First-principles data

Within HSE06 + spin-orbit coupling, holes in Li2BaMg(PO4)2 (space group P-3, no. 147) is found to have a peak thermoelectric power factor per relaxation time at 300 K of 19 ×10¹⁰ W/(m K² s), a peak thermoelectric power factor per relaxation time at 600 K of 26 ×10¹⁰ W/(m K² s) and a peak thermoelectric power factor per relaxation time at 900 K of 25 ×10¹⁰ W/(m K² s).